DFT results

formula	symmetry	system	method	remark	result
rhombohedral Ni3C(10-14) covered by tetragonal RuO2(110), coincidence cell 2	-	-	r²SCAN+rVV10	-	work of separation 2.55 J m⁻²; minimum atom–atom distance between film and substrate 1.84 angstrom; contact potential difference V_CPD 1.17 eV
CaAgSb	P-62m	-	r2SCAN	-	EFG tensor eigenvalue V_zz for Ca 1.07 ×10²¹ V/m²; EFG asymmetry (Ca) 0.15; Ca NQCC (absolute value) 1.05 MHz; Ca NQR frequency ν_NQR (highest line) 0.225 MHz; EFG tensor eigenvalue V_zz for Ag 1.75 ×10²¹ V/m²; EFG asymmetry (Ag) 0.03
ordered CdSe0.25S0.75	Pmn21	-	r²SCAN+rVV10 and r²SCAN	signs depend on the cell's orientation	e15 0.20 C/m2; e24 0.20 C/m2; e31 0.24 C/m2; e32 0.25 C/m2; e33 -0.45 C/m2
SrMoAsO6	P312	(2-1-12) surface, terminated by O over O, O and SrMoAs	r²SCAN+U	-	average surface stress (f_xx + f_yy)/2 (positive in tension) 0.6 N/m
ZrAs2O7	Pnnm	-	HSE06	-	computed smallest valence-to-conduction band separation at the same k-point 5.58 eV; computed E_g (with SOC) 5.58 eV
TlAg2TcBr8	P-1	-	r²SCAN+rVV10	-	shortest Tc–Br bond length 2.50 angstrom; shortest Ag–Br bond length 2.61 angstrom; shortest Tl–Br bond length 2.89 angstrom
Ag2GeS3	P21/c	(110) surface	r2SCAN	-	surface energy γ 0.32 J m⁻²
PuPd2PH	Cmcm	-	r2SCAN	-	computed band-gap energy 0.00 eV
LaGa2Ge2	P-3m1	(11-20) surface, 6.6 Å thick film	r2SCAN	-	average nearest-neighbour interatomic distance 2.636 angstrom; extent of the slab's atomic coordinates along the surface normal 4.613 angstrom; shortest nearest-neighbor distance 2.505 angstrom
Ti8RhPd3	P4/mmm	-	r2SCAN	-	real part of the dielectric function at 633 nm -4.2; ε_2 at 633 nm 30
Be2SnGeP4	I-4	Sb_Ge	r²SCAN with HSE06 band edges	further charges may be stable	number of unpaired electrons (q = +1) 0.00; number of unpaired electrons (q = 0) 1
YTiSi	P4/nmm	-	PBEsol	-	(ρλ)_c 29.80 10⁻¹⁶ Ω m²
NaLaCoWO6	P21	T = 300 K	r²SCAN+U	-	50% thermal conductivity accumulation frequency at 100 nm grain size 58 cm^-1; 90% thermal conductivity accumulation frequency at 100 nm grain size 261 cm^-1
LiLa2VO6	P-1	-	r2SCAN	-	specific heat at constant volume at 298 K 0.445 J/g·K
Ra2MnNpO6	Fm-3m	-	r²SCAN+U	-	effective density of states at the valence band edge at 300 K 1.5e+21 cm⁻³; E(VB) − E(VB−1) in the spin channel of the valence-band maximum 0.00 eV; energy separation between the spin-up and spin-down valence-band maxima 1.12 eV
YScAsTe	R3m	-	r²SCAN+rVV10	-	real part of the dielectric function at 633 nm 9.2; ε_2 at 633 nm 8.2
C10H21Cl2N3OPt	P-1	-	r²SCAN+rVV10	-	hole effective mass at 4° from the c axis 17 m₀; hole effective mass m_h* at 8° from the b* axis 46 m₀
Ba3Sn2O7	I4/mmm	-	the Bethe-Salpeter equation (on r²SCAN's bands)	-	BSE-calculated electron–hole binding energy of the lowest-lying spin-singlet exciton 0.294 eV; singlet–triplet energy gap ΔE_ST 25.3 meV; polarization-maximized oscillator strength of the lowest bright excitonic transition 1.17 per nm³; total oscillator strength per unit volume of the lowest-energy bright exciton 0.78 per nm³; energy difference ΔE between the first non-dark singlet state and the lowest singlet state 28 meV; E(first bright exciton) − E(S_1) 28 meV
ceria (CeO2)	-	+1% equibiaxial strain in (111)	HSE06	-	lowest zone-centre optic mode frequency (negative when imaginary) 260.0 cm^-1
MoMnRuAl	F-43m	-	r2SCAN	-	volume-normalised absorption cross-section of a small spherical particle in water over 400–700 nm 11 μm²/μm³; volume-normalised absorption cross-section of a small spherical particle in water over 700–1350 nm 4.8 μm²/μm³
Mg2Au4GaSn	R-3m	-	r2SCAN	-	shortest Au–Ga bond length 2.73 angstrom; shortest Mg–Au bond length 2.77 angstrom; shortest Au–Sn bond length 2.93 angstrom
MgAu2F8	P21/c	-	r2SCAN	-	rate of change of the band gap with pressure -31.6 meV/GPa; computed change in band gap per unit volumetric strain 0.70 eV; computed derivative of the smallest direct gap with respect to ln V 0.89 eV; hydrostatic bulk modulus 22.2 GPa
1L-In2Se3-oct/1L-HgI2	-	-	r²SCAN+rVV10 with HSE06 band edges	this method failed a lab check: barrier for holes	valence band lineup (HgI2 measured from In2Se3-oct) 0.401 eV
ScIn2AlO6	R3	T = 600 K	r2SCAN	-	median free path of the heat carriers 40 nm; v_median of heat-carrying phonons 3.7 km s⁻¹; median τ of heat-carrying phonons 9.0 ps